Calculated properties

| Crystal | Space group | Method | Calculated lowest direct band gap minus fundamental band gap from the optimally tuned hybrid [eV] |
|---|---|---|---|
| LuYMgSnO6 | Pc | an optimally tuned hybrid (PBE-based, with a spin-orbit correction) | 0.00 |